DFT results

Calculations on Cu2CaS2 (P-3m1) with r2SCAN yield a unit-cell volume (5 atoms) of 85.45 Å³.
With r2SCAN, we obtain for AlLiNa2F6 (R-3) a unit-cell volume (hexagonal axes) of 312.3 Å³ and a number of formula units Z of 3.
Calculations on cobalt monoboride (Cmcm) with vdW-DF-cx yield a unit-cell volume of 61.76 Å³ and a number of formula units Z of 4.
With PBE, we obtain for fluorite-type nickel disilicide a unit-cell volume of 161.5 Å³ and a number of formula units Z of 4.